Calculated properties

## orthorhombic Ag2AsS3 in Imm2
r²SCAN results
plasma frequency: 2.64 eV
rms Fermi velocity: 4.92 ×10⁵ m/s
resistivity times mean free path: 48.7 ×10⁻¹⁶ Ω m²
lowest plasma frequency: 0.40 eV
highest plasma frequency: 4.50 eV
resistivity times mean free path along best axis: 18.2 ×10⁻¹⁶ Ω m²

## rhombohedral Ti2Cr3Mn in R-3m
r²SCAN results
plasma frequency: 3.26 eV
rms Fermi velocity: 3.64 ×10⁵ m/s
resistivity times mean free path: 17.9 ×10⁻¹⁶ Ω m²
lowest plasma frequency: 1.78 eV
highest plasma frequency: 3.79 eV
resistivity times mean free path along best axis: 13.3 ×10⁻¹⁶ Ω m²

## tetragonal CaTaRu2 in P4/mmm
r²SCAN results
plasma frequency: 5.23 eV
rms Fermi velocity: 6.76 ×10⁵ m/s
resistivity times mean free path: 12.5 ×10⁻¹⁶ Ω m²
lowest plasma frequency: 4.67 eV
highest plasma frequency: 5.49 eV
resistivity times mean free path along best axis: 11.7 ×10⁻¹⁶ Ω m²

## tetragonal Sr2CuAu4Si3 in P-4m2
r²SCAN results
plasma frequency: 4.59 eV
rms Fermi velocity: 6.89 ×10⁵ m/s
resistivity times mean free path: 17.0 ×10⁻¹⁶ Ω m²
lowest plasma frequency: 3.35 eV
highest plasma frequency: 5.10 eV
resistivity times mean free path along best axis: 13.7 ×10⁻¹⁶ Ω m²

## Yb2IrIn8 in P4/mmm
r²SCAN results
plasma frequency: 4.13 eV
rms Fermi velocity: 6.31 ×10⁵ m/s
resistivity times mean free path: 19.0 ×10⁻¹⁶ Ω m²
lowest plasma frequency: 3.20 eV
highest plasma frequency: 4.52 eV
resistivity times mean free path along best axis: 16.1 ×10⁻¹⁶ Ω m²

## tetragonal HoPd2Ge2 in I4/mmm
r²SCAN results
plasma frequency: 5.57 eV
rms Fermi velocity: 6.93 ×10⁵ m/s
resistivity times mean free path: 11.4 ×10⁻¹⁶ Ω m²
lowest plasma frequency: 4.66 eV
highest plasma frequency: 7.05 eV
resistivity times mean free path along best axis: 7.64 ×10⁻¹⁶ Ω m²

## MgRh6P4 in P-6m2
r²SCAN results
plasma frequency: 2.59 eV
rms Fermi velocity: 3.03 ×10⁵ m/s
resistivity times mean free path: 24.3 ×10⁻¹⁶ Ω m²
lowest plasma frequency: 2.59 eV
highest plasma frequency: 2.59 eV
resistivity times mean free path along best axis: 23.9 ×10⁻¹⁶ Ω m²

## cubic ScRh6Ir in Fm-3m
r²SCAN results
plasma frequency: 7.07 eV
rms Fermi velocity: 5.78 ×10⁵ m/s
resistivity times mean free path: 6.08 ×10⁻¹⁶ Ω m²

## orthorhombic Th5AsS4 in Immm
r²SCAN results
plasma frequency: 5.01 eV
rms Fermi velocity: 6.18 ×10⁵ m/s
resistivity times mean free path: 12.8 ×10⁻¹⁶ Ω m²
lowest plasma frequency: 4.92 eV
highest plasma frequency: 5.13 eV
resistivity times mean free path along best axis: 12.5 ×10⁻¹⁶ Ω m²

## Nb5Ru10AlB4 in P4/m
r²SCAN results
plasma frequency: 3.10 eV
rms Fermi velocity: 4.09 ×10⁵ m/s
resistivity times mean free path: 22.6 ×10⁻¹⁶ Ω m²
lowest plasma frequency: 1.84 eV
highest plasma frequency: 4.70 eV
resistivity times mean free path along best axis: 10.6 ×10⁻¹⁶ Ω m²

## orthorhombic Zr3Nb in Cmcm
r²SCAN results
plasma frequency: 3.23 eV
rms Fermi velocity: 2.81 ×10⁵ m/s
resistivity times mean free path: 14.4 ×10⁻¹⁶ Ω m²
lowest plasma frequency: 2.95 eV
highest plasma frequency: 3.41 eV
resistivity times mean free path along best axis: 13.1 ×10⁻¹⁶ Ω m²

## tetragonal CeRu2P2 in I4/mmm
r²SCAN results
plasma frequency: 2.73 eV
rms Fermi velocity: 2.86 ×10⁵ m/s
resistivity times mean free path: 21.3 ×10⁻¹⁶ Ω m²
lowest plasma frequency: 2.47 eV
highest plasma frequency: 3.19 eV
resistivity times mean free path along best axis: 18.5 ×10⁻¹⁶ Ω m²

## tetragonal Sr2Ir3PdGe4 in P-4m2
r²SCAN results
plasma frequency: 3.63 eV
rms Fermi velocity: 3.86 ×10⁵ m/s
resistivity times mean free path: 15.5 ×10⁻¹⁶ Ω m²
lowest plasma frequency: 1.77 eV
highest plasma frequency: 4.27 eV
resistivity times mean free path along best axis: 11.6 ×10⁻¹⁶ Ω m²

## orthorhombic Mg6Au5Sn in Immm
r²SCAN results
plasma frequency: 6.70 eV
rms Fermi velocity: 11.0 ×10⁵ m/s
resistivity times mean free path: 12.5 ×10⁻¹⁶ Ω m²
lowest plasma frequency: 6.42 eV
highest plasma frequency: 7.18 eV
resistivity times mean free path along best axis: 11.1 ×10⁻¹⁶ Ω m²

## monoclinic La6P2Te3S in C2/m
r²SCAN+rVV10 results
plasma frequency: 2.85 eV
rms Fermi velocity: 4.69 ×10⁵ m/s
resistivity times mean free path: 29.9 ×10⁻¹⁶ Ω m²
lowest plasma frequency: 2.21 eV
highest plasma frequency: 3.20 eV
resistivity times mean free path along best axis: 25.0 ×10⁻¹⁶ Ω m²

## hexagonal FeCo5Ge3 in P63/mcm
r²SCAN results
plasma frequency: 2.36 eV
rms Fermi velocity: 2.26 ×10⁵ m/s
resistivity times mean free path: 22.9 ×10⁻¹⁶ Ω m²
lowest plasma frequency: 2.07 eV
highest plasma frequency: 2.85 eV
resistivity times mean free path along best axis: 14.7 ×10⁻¹⁶ Ω m²